Simulation summary

| formula | space group | case | method | remark | result |
|---|---|---|---|---|---|
| YFe₂GeP | I4mm, no. 107 | +2.4% [110] uniaxial strain, lateral dimensions fixed | LDA | - | DOS within ~0.2 eV of EF 0.550 states/eV per atom |
| BaHfBi₂ | R3̄m, no. 166 | - | PBEsol | - | DOS within ~0.2 eV of EF 0.245 states/eV per atom; mean magnitude of the group velocity on the Fermi surface 5.967 10⁵ m/s; polycrystalline shear modulus in the Voigt-Reuss-Hill approximation 24.17 GPa; Hill Young's modulus EH 62.32 GPa; elastic stiffness coefficient c11 77.46 GPa; elastic stiffness coefficient c12 25.41 GPa |
| Pt₄Zn₃Al | I4/mmm, no. 139 | - | optB86b-vdW | - | DOS within ~0.2 eV of EF 0.216 states/eV per atom |
| SrPdZn₂In | Imm2, no. 44 | - | r2SCAN | - | DOS within ~0.2 eV of EF 0.508 states/eV per atom; orientationally averaged unscreened plasma frequency 5.556 eV; direction-averaged ρλ 12.22 10⁻¹⁶ Ω m² |
| ordered InTe₀.₅Se₀.₅ | R3̄m, no. 166 | - | WC | - | DOS within ~0.2 eV of EF 0.492 states/eV per atom; mean magnitude of the group velocity on the Fermi surface 7.959 10⁵ m/s |
| Mo₂TiS₂Se₄ | P3̄m1, no. 164 | using the Hf₂TiS₂Se₄ cell parameters | LDA | - | DOS within ~0.2 eV of EF 0.583 states/eV per atom |
| Zr₂TiC₃ | I4/mmm, no. 139 | - | r2SCAN | - | DOS within ~0.2 eV of EF 0.118 states/eV per atom; orientationally averaged unscreened plasma frequency 2.811 eV; ωp (basal plane) 2.726 eV; direction-averaged ρλ 36.43 10⁻¹⁶ Ω m²; basal-plane ρλ 38.38 10⁻¹⁶ Ω m²; ρλ product along [001] 33.07 10⁻¹⁶ Ω m² |
| ErCuO₃ | R3̄c, no. 167 | - | HSE06 | not the ground state | DOS within ~0.2 eV of EF 0.187 states/eV per atom; spin polarization P close to the Fermi level 9.02 %; maximum spin magnetic moment on a single atom 2.964 Bohr magnetons |
| ZrV2N | P4/nmm | - | r2SCAN | - | DOS within ~0.2 eV of EF 0.797 states/eV per atom; elastic stiffness coefficient c11 357.5 GPa; elastic stiffness coefficient c12 181.3 GPa; elastic stiffness coefficient c13 127.5 GPa; elastic stiffness coefficient c33 363.9 GPa; elastic stiffness coefficient c44 -3.31 GPa |
| TaVAu6 | Cmmm | - | AM05 | - | DOS within ~0.2 eV of EF 0.763 states/eV per atom; spin polarization P close to the Fermi level 49.22 %; maximum spin magnetic moment on a single atom 2.145 Bohr magnetons |
| NiAuSn₈ | C222, no. 21 | (001)-plane biaxial strain: -3%, cell clamped out of plane | r2SCAN | - | DOS within ~0.2 eV of EF 0.348 states/eV per atom; average in-plane stress (tensile positive) -5.709 GPa |
| Ge3S2Se3Te | P3m1 | - | rVV10 | - | DOS within ~0.2 eV of EF 0.338 states/eV per atom |
| ZrCoCu2 | I4/mmm | (100) surface, 5.4 Å film | PBEsol | - | DOS within ~0.2 eV of EF 0.995 states/eV per atom; spin polarization P close to the Fermi level -52.82 %; maximum spin magnetic moment on a single atom 1.135 Bohr magnetons |
| L11 PtCu | R-3m | - | SCAN | - | DOS within ~0.2 eV of EF 0.414 states/eV per atom; mean magnitude of the group velocity on the Fermi surface 7.556 10⁵ m/s |
| Sc₂S | I4/mmm, no. 139 | - | PBEsol | - | DOS within ~0.2 eV of EF 0.778 states/eV per atom |
| Hf₂NbSe₆ | R3̄, no. 148 | - | MS-B86bl | - | DOS within ~0.2 eV of EF 0.457 states/eV per atom |